According to DFT (LDA), Al1 Mo2 Rh1 (P4/mmm) has a unit cell volume (Z = 1) of 57.34 Å³ and a volume per atom of 14.33 Å³.
According to GFN1-xTB (tight binding), Al1 In4 P4 Sb1 (R3m) has a unit cell volume (hexagonal axes) of 792.0 Å³ and a number of formula units Z of 3.
At the DFT-PBEsol level, Au3 Ni6 Pd1 Sn2 (P-3m1) shows a unit-cell volume (Z = 1) of 165.8 Å³ and a volume per atom of 13.81 Å³.
At the DFT-r2SCAN level, Al7 Cu6 Ni1 (P2/m) shows a cell volume V (14 atoms) of 177.9 Å³.
According to DFT-r2SCAN, Ag1 C2 O6 Tl1 (R-3) has a unit-cell volume (hexagonal axes, Z = 3) of 370.2 Å³ and a volume per atom of 12.34 Å³.
At the EAM (force field) level, Co4 Fe5 Pt1 (P4/mmm) (remark: doubtful: it relaxed to a cell whose proportions differ from the given one's by over 8%) shows a cell volume (10 atoms) of 114.9 Å³ and a volume per atom of 11.49 Å³.
At the mBEEF level, cubic lanthanum gallate shows a unit-cell volume (5 atoms) of 58.09 Å³.
At the r2SCANh level, Ag7 Ga8 Na1 O16 (C2/m) shows a conventional cell volume of 761.6 Å³, a number of atoms in the cell of 64 and a volume per atom of 11.90 Å³.
According to DFT-r2SCAN, yttrium amide (R3c) has a unit cell volume (hexagonal axes, Z = 6) of 618.6 Å³.
At the r2SCAN+rVV10 level, As6 Hf3 Mo1 (Pm) shows a cell volume V (Z = 8) of 1478 Å³ and a volume per atom of 18.47 Å³.
At the DFT-r2SCAN level, Nb1 Ru5 Ta2 Ti2 (P4/mmm) shows a volume of the conventional unit cell (Z = 1) of 153.1 Å³.
According to GFN1-xTB (tight binding), Mo3 Re1 S8 (P-6m2) (remark: doubtful: it relaxed to a cell whose proportions differ from the given one's by over 8%) has a conventional cell volume (12 atoms) of 213.0 Å³.
According to DFT-r2SCAN, Mn1 P5 Si4 (P1) has a volume of the unit cell of 323.8 Å³, a number of formula units Z of 2 and a volume per atom of 16.19 Å³.
At the DFT-r2SCAN level, Ba2 O7 Ta2 (Fd-3m) shows a cell volume (Z = 8) of 1293 Å³.
According to SevenNet-0 (machine-learned potential), In2AgSn (P-3m1) (remark: doubtful: it relaxed to a cell whose proportions differ from the given one's by over 8%) has a unit cell volume of 101.0 Å³, a number of formula units Z of 1 and a volume per atom of 25.26 Å³.
According to DFT-r2SCAN, LaYLiAl (P4mm) has a unit cell volume (Z = 1) of 107.0 Å³ and a volume per atom of 26.75 Å³.
At the DFT-r2SCAN level, Cd2 K1 (P6/mmm) shows a cell volume V of 98.82 Å³ and a number of formula units Z of 1.
According to DFT-HSE06, Sr4Zr4O11 (Amm2) has a cell volume V of 555.9 Å³ and a number of atoms in the cell of 38.
At the DFT-PBE level, lanthanum niobate (P-4m2) shows a cell volume (6 atoms) of 77.03 Å³.
According to DFT-r2SCAN, Al1 O6 Tm3 (Cmc21) has a volume of the conventional unit cell (40 atoms) of 494.8 Å³.
At the DFT-PBEsol level, Cd3 S2 Te3 Zn2 (Imm2) shows a cell volume V of 551.8 Å³ and a number of formula units Z of 2.
According to DFT-PBEsol, Ba1 Ni1 O4 Sr1 (Cmcm) has a cell volume V (28 atoms) of 373.4 Å³.
At the DFT (LDA) level, C1 Ge1 Pb1 S1 (P3m1) shows a volume of the conventional unit cell of 72.15 Å³ and a number of formula units Z of 1.
According to DFT-r2SCAN, Li4Mn2Sb3 (Cc) has a unit cell volume of 812.9 Å³, a number of formula units Z of 4 and a volume per atom of 22.58 Å³.
At the DFT-PBEsol level, Ti2NbSb (Ama2) shows a unit-cell volume (16 atoms) of 277.9 Å³.
According to HSEsol, ZrAuIn (F-43m) has a volume of the unit cell of 262.4 Å³, a number of atoms in the cell of 12 and a volume per atom of 21.87 Å³.
According to DFT-r2SCAN, Ge1 Ir1 (P63mc) has a unit-cell volume of 252.6 Å³ and a number of formula units Z of 8.
According to PET-OMat-S (machine-learned potential), SrMgCu2Si2 (C2/m) has a cell volume V of 222.1 Å³, a number of formula units Z of 2 and a volume per atom of 18.51 Å³.
According to PET-OMat-S (machine-learned potential), Ir2 O8 Ru1 V1 (Immm) has a volume of the unit cell (24 atoms) of 258.6 Å³ and a volume per atom of 10.77 Å³.
According to r2SCAN50, Ag1 Au1 K6 O2 (P-6m2) has a volume of the unit cell of 331.9 Å³ and a number of formula units Z of 1.
According to PET-OMAD-S (machine-learned potential), Al3 Zn1 Zr2 (P63/mmc) has a unit-cell volume of 204.3 Å³, a number of atoms in the cell of 12 and a volume per atom of 17.03 Å³.
At the DFT-r2SCAN level, nickel digermanide (Pnnm) shows a unit-cell volume (6 atoms) of 91.86 Å³ and a volume per atom of 15.31 Å³.